Simulation summary

| Formula | Space group | Case | Theory | Result |
|---|---|---|---|---|
| rock-salt cadmium(II) sulfide | Fm3̄m | Ge substitutional on Cd, 1 of 27 replaced | r²SCAN | lattice constant a 5.451 Å; mean distance from the doped site to its 6 nearest neighbours 2.699 Å; change in volume per atom -0.179 % |
| Ba2TiSnO6 | P4/mmm | -0.75% uniaxial strain along [001] | r²SCAN | lattice constant a 4.082 Å; lattice constant c 8.053 Å; density 6.648 g/cm³; mean distance to the nearest neighbour 2.169 Å; shortest distance from Sn to its first shell of neighbours 2.041 Å; longest distance from Sn to its first shell of neighbours 2.084 Å |